DFT results

* Y2CoZnC (P4/mmm): PBEsol lowest zone-center optical phonon frequency (negative if imaginary) 58.90 cm-1, phonon-limited in-plane resistivity ρ_ab at 300 K 45.79 μΩ·cm, c-axis electron-phonon resistivity at 300 K 16.95 μΩ·cm, electron-phonon coupling strength λ 0.443, electronic MFP λ_e (T = 300 K) 4.541 nm
* Ba2HfOS3 (Immm): HSE06 lowest zone-center optical phonon frequency (negative if imaginary) 17.01 cm-1
* Al2NP (P3m1), -0.8% biaxial strain in the (11-20) plane: r2SCAN lowest zone-center optical phonon frequency (negative if imaginary) 158.9 cm-1
* Ba4SbTe2I (I4/mmm): PBEsol lowest zone-center optical phonon frequency (negative if imaginary) 38.22 cm-1
* Cd3HgZn2Te6 (Cm), +1% biaxial strain in the (100) plane: HSE06 lowest zone-center optical phonon frequency (negative if imaginary) 28.19 cm-1
* Ti4GaGeN2 (P-6m2, No. 187): PBEsol lowest zone-center optical phonon frequency (negative if imaginary) 95.97 cm-1, phonon-limited in-plane resistivity ρ_ab at 300 K 17.73 μΩ·cm, c-axis electron-phonon resistivity at 300 K 40.84 μΩ·cm, electron-phonon coupling strength λ 0.307, electronic MFP λ_e (T = 300 K) 6.914 nm
* Lu3LiAl2 (P4/mmm, No. 123): r2SCAN lowest zone-center optical phonon frequency (negative if imaginary) 62.36 cm-1
* CoAu2In2 (P3m1, No. 156): HSE06 (remark: doubtful) lowest zone-center optical phonon frequency (negative if imaginary) 58.79 cm-1
* Nb2Cu3 (Immm, No. 71): PBEsol lowest zone-center optical phonon frequency (negative if imaginary) 61.79 cm-1
* Ga2Al2PN3 (P3m1, No. 156): PET-MAD-S 1.6 (machine-learned potential) lowest zone-center optical phonon frequency (negative if imaginary) 101.2 cm-1
* SiSn (P6_3mc, No. 186): PBEsol lowest zone-center optical phonon frequency (negative if imaginary) 34.94 cm-1
* In2Se2S (Cm): r²SCAN+D3(BJ) lowest zone-center optical phonon frequency (negative if imaginary) 33.35 cm-1
* In2Al2P3As (P-4m2): PBEsol+D3(BJ) lowest zone-center optical phonon frequency (negative if imaginary) 45.87 cm-1
* Sc2SSe2 (R-3m, No. 166): HSE06+D3 lowest zone-center optical phonon frequency (negative if imaginary) 64.71 cm-1
* ScCa2BiO6 (R3, No. 146): SevenNet-0 (machine-learned potential) lowest zone-center optical phonon frequency (negative if imaginary) 155.6 cm-1
* Rh3AsP (I2_12_12_1, No. 24), +0.8% isotropic strain within the (100) plane: PBEsol lowest zone-center optical phonon frequency (negative if imaginary) -67.58 cm-1